| compound | symmetry | functional | remark | result |
|---|---|---|---|---|
| β-InSe | P63/mmc | PET-OMAD-S+D3(BJ) (machine-learned potential) | - | conventional cell volume 220.0 Å³; number of formula units Z 4 |
| ZrMnZn₃Hg | R3m | DFT-r2SCAN | doubtful | conventional cell volume (hexagonal axes, 18 atoms) 301.9 Å³ |
| Sr₂ZnSbAs | Cmc2₁ | r2SCAN+rVV10 | - | conventional cell volume 593.0 Å³; number of atoms in the cell 20 |
| Na₂IrN | P3₁21 | r2SCANh | - | conventional cell volume 187.6 Å³; number of formula units Z 3; volume per atom 15.63 Å³ |
| Li₂BeCO₄ | I-4 | DFT-r2SCAN | - | conventional cell volume 119.4 Å³; number of formula units Z 2; volume per atom 7.460 Å³ |
| tetragonal perovskite SrZrO₃ | - | DFT-r2SCAN | - | conventional cell volume 279.2 Å³; number of formula units Z 4 |
| AgCuHgSnS₄ | I-4 | DFT-PBEsol | - | conventional cell volume 356.7 Å³; number of atoms in the cell 16 |
| Hf5Fe4Zn | P4/mmm | DFT-PBEsol | - | conventional cell volume (Z = 1) 153.7 Å³ |
| HfZr₄Cu | P4/mmm | DFT-HSE06 | - | conventional cell volume 128.0 Å³; number of atoms in the cell 6; volume per atom 21.33 Å³ |
| Ga₂AlAs₃ | P3m1 | r2SCAN+D4 | - | conventional cell volume 135.3 Å³; number of atoms in the cell 6; volume per atom 22.55 Å³ |
| ScMgAgIn | F-43m | DFT-r2SCAN | - | conventional cell volume 325.4 Å³; number of formula units Z 4 |
| La₂PAs | P4/mmm | r2SCAN-L | - | conventional cell volume 114.3 Å³; number of formula units Z 1; volume per atom 28.57 Å³ |